First-principles data

| compound | space group | theory | result |
|---|---|---|---|
| ZrNb₂Cl₆ | P1̄ | r2SCAN+rVV10 | cell volume V (Z = 2) 399.8 Å³ |
| SrZrSi₂O₇ | P2₁/c | PBE0 | cell volume V 589.6 Å³; number of atoms in the cell 44 |
| ThPt | Cmcm | AM05 | conventional cell volume 190.6 Å³; number of formula units Z 4; volume per atom 23.82 Å³ |
| Mn₂Zn₃Al₃ | Pmmm | r2SCAN | cell volume V (Z = 1) 111.4 Å³; volume per atom 13.92 Å³ |
| SrAlSiH | P3m1 | PET-OMat-S (machine-learned potential) | cell volume V 76.46 Å³; number of atoms in the cell 4; volume per atom 19.11 Å³ |
| Ni4Pt5Cu | P4/mmm | MACE-MPA-0 (machine-learned potential) | unit cell volume 135.0 Å³; number of formula units Z 1 |
| Eu₃Be₂Si₄ | P6̄2m | r2SCAN | unit cell volume (Z = 1) 179.9 Å³; volume per atom 19.99 Å³ |
| ZrCuAl2 | R-3m | PBEsol | volume of the conventional unit cell (hexagonal axes, 36 atoms) 568.4 Å³ |
| GaIn₂ | Fm3̄m | WC | unit cell volume (Z = 4) 301.8 Å³; volume per atom 25.15 Å³ |
| TiN | P63/mmc | r2SCAN | volume of the conventional unit cell (8 atoms) 76.80 Å³ |
| RbLuSe2 | R-3m | r2SCAN+rVV10 | cell volume (hexagonal axes, Z = 3) 348.7 Å³ |
| AlB2 | P6/mmm | vdW-DF-cx | volume of the conventional unit cell 25.69 Å³; number of atoms in the cell 3 |